{"compound": "BCl3, 100 °C", "method": "B3LYP-D3(BJ) saddle energies with OrbMol vibrations in transition-state theory", "decimal logarithm of the selectivity in favour of oxide": -4.95}